DFT results

r²SCAN+rVV10 gives Rb6Br5 (space group C2/m) an orbital-resolved DOS at E<sub>F</sub> for Br 4p (eV⁻¹ per Br atom) of 0.005.

r²SCAN+rVV10 gives the (102) tetragonal AgHg<sub>2</sub>InTe<sub>4</sub> surface (space group P-42m, tetragonal) a surface energy of 0.3 J/m².

vdW-DF3-opt1 gives triclinic RbAlBr<sub>6</sub> (space group P1, triclinic) a mean atomic volume of 35 Å³ per atom.

DFT-r2SCAN predicts that orthorhombic Ho<sub>2</sub>Ir<sub>2</sub>Si (space group Immm, orthorhombic) (remark: 4f moments left out) has a net magnetization of 0.0 μB/atom.

DFT-r2SCAN predicts that orthorhombic Sc<sub>7</sub>Fe<sub>2</sub>Se<sub>2</sub> (space group Imm2, orthorhombic) has a maximum integrated spin magnetization within an atomic sphere of 2.17 Bohr magnetons.

r²SCAN+rVV10 with HSE06 band edges gives a missing S atom (VS) in monoclinic Rb<sub>3</sub>Ac<sub>2</sub>BiS<sub>6</sub> (space group C2/m, monoclinic) (site 8j at 0.23 0.34 0.71, in the growth that favours it most) an E<sub>form</sub> (E<sub>F</sub> at midgap) of 2.61 eV.

HSE06 + SOC gives electrons in Ba2Ca2BiPO (space group I4mm) a S (600 K, doping 1e+18 cm⁻³) of -291 μV K⁻¹, a S (600 K, doping 1e+19 cm⁻³) of -234 μV K⁻¹ and a S (600 K, doping 1e+20 cm⁻³) of -93 μV K⁻¹.

DFT-PBEsol predicts that trigonal CsMoSO<sub>6</sub> (space group P312, trigonal) (remark: doubtful) has a mean atomic volume of 16 Å³ per atom.

DFT-r2SCAN gives orthorhombic HfFe<sub>2</sub>Al<sub>10</sub> (space group Cmcm, orthorhombic) a ρλ along the worst axis of 48.5 ×10⁻¹⁶ Ω m².

r²SCAN+rVV10 predicts that amorphous Si72H23N5 at 2.150 g/cm³ (remark: a learned potential made the glass) has a cell pressure of 2.1 GPa.

DFT-r2SCAN gives tetragonal HfTa<sub>2</sub>Nb<sub>3</sub> (space group P4/mmm, tetragonal) an Im ε<sub>inter</sub> at ħω = 0.5 eV of 91, an Im ε<sub>inter</sub> at ħω = 0.75 eV of 55, an Im ε<sub>inter</sub> at ħω = 1 eV of 28, an Im ε<sub>inter</sub> at ħω = 1.25 eV of 18, an Im ε<sub>inter</sub> at ħω = 1.5 eV of 15 and an Im ε<sub>inter</sub> at ħω = 2 eV of 11.

r²SCAN+SOC predicts that a neutral Te interstitial (Te<sub>i</sub>) in rhombohedral Cd<sub>5</sub>Zn<sub>2</sub>Te<sub>7</sub> (space group R3m, rhombohedral) (42-atom cell, from the pure elements) (remark: doubtful: it includes the strain energy of another functional's geometry) has an E<sub>form</sub> of 1.6 eV.

r²SCAN+rVV10 gives the (10-1) monoclinic Mg<sub>5</sub>CdO<sub>6</sub> surface (space group C2/m, monoclinic) a surface electron affinity E<sub>ea</sub> calculated with a semilocal XC functional of 1.28 eV and a surface semi-local DFT ionization potential (IP) of 4.94 eV.

r²SCAN with HSE06 band edges gives Si on the Ga site (SiGa) in CuPt-ordered GaAs<sub>0.5</sub>P<sub>0.5</sub> (site 3a at 0 0 0, in the growth that favours it most) a formation energy at the VBM for charge state +1 of -0.56 eV, a formation energy at the VBM for charge state 0 of 1.28 eV and a formation energy at the VBM for charge state -1 of 3.38 eV.

r²SCAN+rVV10 gives Y2TeS (space group R-3m) a theoretical VBM–CBM gap of 0.0 eV.

DFT-PBEsol gives Ag4Cl3Br (space group I-42m) (+1.5% uniaxial strain along [001], other dimensions held) a lowest zone-center optical phonon frequency (negative if imaginary) of 20.74 cm^-1.

r²SCAN+rVV10 gives C49 ZrSi<sub>2</sub>(001) on a trigonal GeO<sub>2</sub>(10-10) substrate a minimum atom–atom distance between film and substrate of 1.68 angstrom and an interfacial dipole of -0.318 eV.

DFT-r2SCAN gives wurtzite BeS (space group P63mc) (-1% biaxial strain in the (0001) plane) a lowest zone-center optical phonon frequency (negative if imaginary) of 165.5 cm^-1, an average lattice thermal conductivity at 300 K of 138.4 W m⁻¹ K⁻¹, a lattice thermal conductivity perpendicular to the c axis at 300 K of 141.9 W m⁻¹ K⁻¹, a lattice thermal conductivity in the c direction at 300 K of 131.5 W m⁻¹ K⁻¹ and an average κ<sub>L</sub> at 300 K (isotopically pure) of 149.1 W m⁻¹ K⁻¹.

r²SCAN+rVV10 gives triclinic C<sub>10</sub>H<sub>16</sub>Cl<sub>2</sub>N<sub>4</sub>O<sub>8</sub> (space group P-1, triclinic) a N 2p orbital occupancy per atom of 3.4, a normalized first moment of the occupied N 2p projected density of states about the VBM of -6.00 eV, a Cl 3p orbital occupancy per atom of 1.4 and a normalized first moment of the occupied Cl 3p projected density of states about the VBM of -7.57 eV.

DFT-HSE06 predicts that rhombohedral Ag<sub>6</sub>PbF<sub>12</sub> (space group R-3, rhombohedral) has a maximum absolute site-projected moment within Ag spheres of 0.23 Bohr magnetons.

r²SCAN+rVV10 gives triclinic C<sub>9</sub>H<sub>15</sub>NO<sub>7</sub>S (space group P1, triclinic) an elastic tensor component C<sub>44</sub> of 12.6 GPa, an elastic tensor component C<sub>55</sub> of 6.4 GPa, an elastic tensor component C<sub>66</sub> of 5.8 GPa, an elastic tensor component C<sub>14</sub> of -2.4 GPa, an elastic tensor component C<sub>15</sub> of -2.2 GPa and an elastic tensor component C<sub>16</sub> of -1.7 GPa.

DFT-r2SCAN predicts that tetragonal Rh<sub>2</sub>ZnGa (space group P4/mmm, tetragonal) has a Bader partial charge averaged over Rh sites of -0.58 e, a Bader partial charge averaged over Zn sites of 0.47 e and a Bader partial charge averaged over Ga sites of 0.69 e.

DFT-HSE06 gives Zr3Sc3Ru2Au4 (space group I4/mmm) a lowest zone-center optical phonon frequency (negative if imaginary) of 36.26 cm^-1.

DFT-r2SCAN gives hexagonal Ti<sub>6</sub>Sn<sub>2</sub>Sb (space group P-62m, hexagonal) an ω<sub>p</sub> of 1.97 eV, a root-mean-square Fermi velocity of 2.48 ×10⁵ m/s, a λ × ρ<sub>0</sub> of 33.4 ×10⁻¹⁶ Ω m², a lowest Drude plasma frequency of 1.26 eV, a largest principal plasma frequency of 2.91 eV and a product of bulk resistivity and mean free path (ρ<sub>0λ</sub>) along the optimal axis of 15.5 ×10⁻¹⁶ Ω m².

r²SCAN+rVV10 predicts that Cs2ThI5Cl (space group I4mm) has a mean atomic volume of 45 Å³ per atom.

OFR2 gives Sr6HfO8 (space group Fm-3m) (remark: doubtful) a direction-averaged hole mass m<sub>h</sub> (harmonic mean) of 1.326 m_e.

MACE-MPA-0 (machine-learned potential) gives trigonal Cd<sub>3</sub>HfRh<sub>8</sub> (space group P3m1, trigonal) a lowest zone-center optical phonon frequency (negative if imaginary) of -36.84 cm^-1.

r²SCAN with HSE06 band edges gives Li on the Mg site (LiMg) in trigonal ordered Mg<sub>0.2</sub>Zn<sub>0.8</sub>S (space group P3m1, trigonal) (site 1a at 0 0 0) (remark: further charges may be stable) a zero-phonon transition energy for electron capture by the q = 0 defect of 2.97 eV, a d<sub>FC</sub> (electron capture, initial charge state 0) of 0.49 eV, a mean phonon energy of the q → q − 1 electron-capture transition with q = 0 of 39 meV, a lower-bound estimate of the Huang–Rhys parameter S for electron trapping in charge state 0 of 12.6, a classical barrier height E<sub>b</sub> for radiationless electron capture at defect charge 0 of 3.11 eV and a PL peak position for radiative electron capture by the 0 charge state of 2.48 eV.

r²SCAN+rVV10 gives orthorhombic PuOBr<sub>2</sub> (space group Immm, orthorhombic) an E<sub>hull</sub> of 95 meV per atom, a cohesive energy of the solid of 4.63 eV per atom, a crystal density of 6.33 g/cm^3 and a ΔH<sub>f</sub> (incl. SOC) of -2.285 eV per atom.

DFT-r2SCAN predicts that trigonal CoAg<sub>3</sub>Al<sub>6</sub> (space group P3m1, trigonal) has a mean atomic volume of 16 Å³ per atom.

DFT-r2SCAN gives tetragonal ordered ZnSn<sub>0.5</sub>Si<sub>0.5</sub>P<sub>2</sub> (space group I-4, tetragonal) a mean Zn on-site force constant of 111 N/m, a mean Sn on-site force constant of 200 N/m, a mean Si on-site force constant of 235 N/m and a mean P on-site force constant of 191 N/m.

DFT-r2SCAN predicts that monoclinic HgZnF<sub>5</sub> (space group C2/c, monoclinic) has a V<sub>zz</sub>(Zn) of 4.94 ×10²¹ V/m², an asymmetry parameter η of the Zn EFG tensor of 0.23, a magnitude of C<sub>Q</sub>(Zn) of 14.6 MHz and a highest NQR transition frequency for Zn of 4.33 MHz.